Calculated properties

According to r²SCAN+rVV10 with HSE06 band edges, F-43m ScNiSb(110) on Pca21 ZrO2(110) has a valence offset (film less substrate) of 4.16 eV and a conduction offset (film less substrate) of -0.981 eV. According to r²SCAN+rVV10 with HSE06 band edges, F-43m InP(110) on Ima2 Ba2In2O5(100) has a valence offset (film less substrate) of 1.39 eV and a conduction offset (film less substrate) of 0.59 eV. At the r²SCAN+rVV10 with HSE06 band edges level, rhombohedral Al₂O₃(011̄2) grown on NiWO₄(120), lattice match 2 shows a valence offset (film less substrate) of -1.44 eV and a conduction offset (film less substrate) of 2.87 eV. At the r²SCAN+rVV10 with HSE06 band edges level, cubic ZnS(110) grown on ZrSe₃(001) shows a valence offset (film less substrate) of -0.324 eV and a conduction offset (film less substrate) of 2.13 eV. According to r²SCAN+rVV10 with HSE06 band edges, ThSiO₄(100) grown on KBr(110) has a valence offset (film less substrate) of -0.45 eV and a conduction offset (film less substrate) of 0.83 eV. According to r²SCAN+rVV10 with HSE06 band edges, F-43m BeS(110) on Immm K2PtS2(001), fit 3 has a valence offset (film less substrate) of -3.17 eV and a conduction offset (film less substrate) of -1.50 eV. At the r²SCAN+rVV10 with HSE06 band edges level, P-3m1 Ge2Sb2Te5(0001) on R-3c TeO3(01-12) shows a valence offset (film less substrate) of 2.42 eV and a conduction offset (film less substrate) of -0.39 eV. At the r²SCAN+rVV10 with HSE06 band edges level, Pnma GdScO3(100) on I4mm BaSrTi2O6(100) [perovskite (110)] (remark: 4f levels left out) shows a valence offset (film less substrate) of -0.180 eV and a conduction offset (film less substrate) of 2.80 eV. At the r²SCAN+rVV10 with HSE06 band edges level, Pnma CuSbS2(001) on Pmn21 Cu2ZnSiS4(010) shows a valence offset (film less substrate) of 0.150 eV and a conduction offset (film less substrate) of -0.910 eV. According to r²SCAN+rVV10 with HSE06 band edges, Fm-3m MgO(100) on Pn-3m SiC2N4(100) has a valence offset (film less substrate) of -0.892 eV and a conduction offset (film less substrate) of 0.238 eV. According to r²SCAN+rVV10 with HSE06 band edges, Rb₂S₃(110) grown on MnO(100) has a valence offset (film less substrate) of 0.17 eV and a conduction offset (film less substrate) of -0.44 eV. According to r²SCAN+rVV10 with HSE06 band edges, hexagonal Si₃N₄(0001) grown on CdCl₂(0001) has a valence offset (film less substrate) of 2.65 eV and a conduction offset (film less substrate) of 3.58 eV. At the r²SCAN+rVV10 with HSE06 band edges level, MgMoN₂(101̄0) grown on CuAlTe₂(103) shows a valence offset (film less substrate) of 0.36 eV and a conduction offset (film less substrate) of -0.47 eV. At the r²SCAN+rVV10 with HSE06 band edges level, perovskite CaSnO₃(010) grown on Ba₂MgWO₆(100) shows a valence offset (film less substrate) of -0.0688 eV and a conduction offset (film less substrate) of -0.150 eV. At the r²SCAN+rVV10 with HSE06 band edges level, Pbca ZnSb(100) on Pnma Sb2Se3(101) shows a valence offset (film less substrate) of 1.00 eV. According to r²SCAN+rVV10 with HSE06 band edges, 6H SiC(0001)B grown on tetragonal HfO₂(101) has a valence offset (film less substrate) of 1.78 eV and a conduction offset (film less substrate) of -1.61 eV. At the r²SCAN+rVV10 with HSE06 band edges level, R-3m RbNdS2(0001) on P63/mmc WSe2(0001) (remark: 4f levels left out) shows a valence offset (film less substrate) of 0.77 eV and a conduction offset (film less substrate) of 2.43 eV. At the r²SCAN+rVV10 with HSE06 band edges level, Ag₂BaSnSe₄(001) grown on ZnGa₂S₄(100) shows a valence offset (film less substrate) of 3.11 eV and a conduction offset (film less substrate) of 0.41 eV. At the r²SCAN+rVV10 with HSE06 band edges level, 4H SiC(112̄0) grown on rhombohedral Ga₂O₃(011̄2) shows a valence offset (film less substrate) of 2.43 eV and a conduction offset (film less substrate) of 0.937 eV. At the r²SCAN+rVV10 with HSE06 band edges level, CaZrO₃(001) grown on cubic CdS(110) shows a valence offset (film less substrate) of -1.35 eV and a conduction offset (film less substrate) of 2.17 eV. According to HSE06, ZnSnP₂(100) grown on InGaP₂(001) [zincblende (100)], lattice match 2 (remark: not checked against measurements) has a valence offset (film less substrate) of 0.08 eV and a conduction offset (film less substrate) of 0.00 eV. At the r²SCAN+rVV10 with HSE06 band edges level, InAs(110) grown on AlAs(100) shows a valence offset (film less substrate) of 0.55 eV and a conduction offset (film less substrate) of -1.14 eV. At the r²SCAN+rVV10 with HSE06 band edges level, GeS(100) grown on CuBS₂(110) shows a valence offset (film less substrate) of 0.97 eV and a conduction offset (film less substrate) of -0.08 eV. At the r²SCAN+rVV10 with HSE06 band edges level, tetragonal BaTiO₃(100) grown on SrCN₂(011̄2), lattice match 2 shows a valence offset (film less substrate) of -1.03 eV and a conduction offset (film less substrate) of -2.15 eV.